Computed values

1. C22H34MnN6O12 [P-1]: r2SCAN+rVV10 nearest neighbours (H–O) 0.97 Å, nearest neighbours (N–H) 1.02 Å, nearest neighbours (H–C) 1.08 Å, nearest neighbours (C–O) 1.24 Å, nearest neighbours (N–C) 1.32 Å, nearest neighbours (C–C) 1.37 Å
2. monoclinic KRbGeTeSe<sub>2</sub> [C2/m, No. 12]: r2SCAN+rVV10 nearest neighbours (Ge–Se) 2.31 Å, nearest neighbours (Ge–Te) 2.64 Å, nearest neighbours (K–Se) 3.32 Å, nearest neighbours (Rb–Se) 3.38 Å
3. tetragonal NbPS<sub>6</sub> [I4<sub>1</sub>/acd, No. 142]: r2SCAN+rVV10 nearest neighbours (P–S) 2.03 Å, nearest neighbours (S–S) 2.03 Å, nearest neighbours (Nb–S) 2.47 Å
4. monoclinic C<sub>5</sub>H<sub>11</sub>ClN<sub>4</sub>O [P2<sub>1</sub>, No. 4]: r2SCAN+rVV10 nearest neighbours (H–O) 0.98 Å, nearest neighbours (H–N) 1.04 Å, nearest neighbours (C–H) 1.09 Å, nearest neighbours (N–N) 1.13 Å, nearest neighbours (H–Cl) 2.11 Å
5. Sr3MnTiO7 [I4mm]: r2SCAN+U nearest neighbours (Mn–O) 1.90 Å, nearest neighbours (Ti–O) 1.93 Å, nearest neighbours (Sr–O) 2.49 Å
6. hexagonal Sn<sub>3</sub>La<sub>5</sub>Ba [P6<sub>3</sub>/mcm, No. 193]: r2SCAN nearest neighbours (La–Sn) 3.24 Å, nearest neighbours (Ba–Ba) 3.52 Å, nearest neighbours (La–La) 3.52 Å
7. trigonal Ga<sub>2</sub>Pt<sub>2</sub>LaSr [P-3m1, No. 164]: r2SCAN nearest neighbours (Pt–Ga) 2.54 Å, nearest neighbours (La–Pt) 3.20 Å, nearest neighbours (Sr–Ga) 3.33 Å
8. monoclinic Au<sub>2</sub>CoLa<sub>4</sub> [C2/m, No. 12]: r2SCAN nearest neighbours (La–Co) 2.73 Å, nearest neighbours (Au–Au) 3.13 Å
9. rhombohedral Sn<sub>4</sub>GeTe<sub>4</sub>Se [R3m, No. 160]: r2SCAN+rVV10 nearest neighbours (Sn–Se) 2.88 Å, nearest neighbours (Ge–Te) 2.90 Å, nearest neighbours (Sn–Te) 3.03 Å
10. hexagonal Al<sub>9</sub>Co<sub>2</sub>Ba [P6/mmm, No. 191]: r2SCAN nearest neighbours (Co–Al) 2.28 Å, nearest neighbours (Ba–Al) 3.56 Å
11. trigonal Zr<sub>2</sub>HfLi<sub>6</sub>N<sub>6</sub> [P-31m, No. 162]: r2SCAN nearest neighbours (Li–N) 2.07 Å, nearest neighbours (Hf–N) 2.23 Å, nearest neighbours (Zr–N) 2.24 Å
12. Nb5Ru6Cu [Immm]: r2SCAN nearest neighbours (Nb–Ru) 2.62 Å, nearest neighbours (Ru–Cu) 2.70 Å
13. tetragonal AuLa<sub>2</sub>O<sub>2</sub> [I4/mmm, No. 139]: r2SCAN nearest neighbours (La–O) 2.38 Å, nearest neighbours (La–Au) 3.49 Å
14. monoclinic Se<sub>2</sub>S [C2, No. 5]: r2SCAN+rVV10 nearest neighbours (Se–S) 2.24 Å
15. Ti3Fe2Al3 [P-62m]: r2SCAN nearest neighbours (Ti–Fe) 2.53 Å, nearest neighbours (Fe–Al) 2.65 Å
16. monoclinic Rh<sub>3</sub>Tm<sub>2</sub>Ge<sub>5</sub> [C2/c, No. 15]: r2SCAN nearest neighbours (Rh–Ge) 2.36 Å, nearest neighbours (Tm–Ge) 2.95 Å
17. tetragonal Fe<sub>2</sub>Si<sub>3</sub> [P-4c2, No. 116]: r2SCAN nearest neighbours (Fe–Si) 2.18 Å
18. tetragonal Pd<sub>2</sub>Zr<sub>2</sub>Sc [P4/mbm, No. 127]: r2SCAN nearest neighbours (Zr–Pd) 2.76 Å, nearest neighbours (Sc–Pd) 3.01 Å
19. NbRh [Pmma]: r2SCAN nearest neighbours (Nb–Rh) 2.74 Å
20. K2Hg(SeO3)2 [R-3m]: r2SCAN nearest neighbours (Se–O) 1.70 Å, nearest neighbours (Hg–O) 2.39 Å, nearest neighbours (K–O) 2.80 Å
21. V3Te2 [I4/mmm]: r2SCAN+rVV10 nearest neighbours (V–V) 2.63 Å, nearest neighbours (V–Te) 2.78 Å
22. orthorhombic Al<sub>5</sub>WTi<sub>6</sub> [Cmmm, No. 65]: r2SCAN nearest neighbours (Ti–Al) 2.72 Å, nearest neighbours (Ti–W) 2.73 Å
23. hexagonal InPt<sub>2</sub>Ce [P6<sub>3</sub>/mmc, No. 194]: r2SCAN nearest neighbours (Pt–In) 2.78 Å, nearest neighbours (Ce–Pt) 3.06 Å
24. tetragonal Mo<sub>2</sub>NbZr [P4/mmm, No. 123]: r2SCAN nearest neighbours (Nb–Mo) 2.79 Å, nearest neighbours (Zr–Mo) 2.89 Å